Computed values

Crystal	Space group	System	Theory	Volume [Å³ per atom]
tetragonal RuAl$_2$	I4/mmm	biaxial ε$_∥$ = +1.5%, (100) plane	SG4	13.9
rhombohedral Na$_2$SnGeI$_3$Br$_3$	R3	spin-unpolarized	r²SCAN+rVV10	33.9